DFT results

r2SCAN+rVV10 predicts that RbTl2LaI6 in R3, #146 has an energy above hull of 77 meV/atom, a cohesive energy of 3.14 eV/atom, a density of 4.79 g/cm³ and a formation energy with spin-orbit coupling of -1.246 eV/atom.